Computed values

compound; space group; system; method; energy of formation [eV per atom]; lab value
monoclinic TlAg2CrF8; P2/m, No. 10; -; r²SCAN+U; -2.06; -
tetragonal ordered In0.5Ga0.5Sn3; P4/mmm, No. 123; -; r2SCAN meta-GGA; 0.21; -
hexagonal Nb9PS8; P-6m2, No. 187; -; r2SCAN meta-GGA; -1.09; -
cubic NbNi3; Pm-3n, No. 223; -; r2SCAN meta-GGA; -0.20; NbNi3 (δ): formation enthalpy = -130 kJ/mol
triclinic C11H9Cl2N3O; P-1, No. 2; -; r²SCAN+rVV10; -0.09; -
orthorhombic ZrI3; Pmmn, No. 59; -; r²SCAN+D4; -1.13; ZrI3 (phase not stated): formation enthalpy = -397.48 kJ/mol, or -1.0299 eV/atom (298 K)
orthorhombic FePd8In2; Immm, No. 71; -; r2SCAN meta-GGA; -0.32; -
CuSiO3; P63/m; -; r²SCAN+U+rVV10; -2.12; -
tetragonal Zn5BeSe4Br4; P-42m, No. 111; -; HSE06 hybrid DFT; -0.95; -
tetragonal MgHfPd2Sb2; I-42d, No. 122; -; r2SCAN meta-GGA; -0.78; -
CaLaZn(PO4)F4; I-4; -; r2SCAN meta-GGA; -3.29; -
Th3P4-type La3Te4; -; -; HSE06, corrected for spin-orbit coupling; -1.83; -
hexagonal HfCuGe; P-6m2, No. 187; -; SevenNet-l3i5 (machine-learned potential); -0.46; -
monoclinic Rb2Rh3Te6; C2/m, No. 12; -; r²SCAN+rVV10; -0.63; -
orthorhombic SrBiO2I; Cmcm, No. 63; -; r2SCAN meta-GGA; -2.02; -
NaBC4N4; Fd-3m; -; r2SCAN meta-GGA; 0.01; -
tetragonal Sc2NbRu5Si2; P4/mbm, No. 127; -; r2SCAN meta-GGA; -0.73; -
trigonal Ti2Ag5C; P-3m1, No. 164; -; r2SCAN meta-GGA; -0.26; -
Zr5ZnSn2.167Sb0.833; P6_3/mcm, No. 193; statistically disordered mixed crystal; r2SCAN meta-GGA; -0.70; -
trigonal LuZr2N3; P-3m1, No. 164; -; r2SCAN meta-GGA; -2.00; -
Sr4MgSb3O12; Im-3m; -; r2SCAN meta-GGA; -2.41; -
cubic Ag6MnGeS8; F-43m, No. 216; -; r2SCAN meta-GGA; -0.24; -
CaLaIrNi; Amm2; -; PET-OMat-S (machine-learned potential); -0.41; -
orthorhombic K2Pt3Te4; Fmmm, No. 69; -; PET-OMAD-S (machine-learned potential); -0.48; -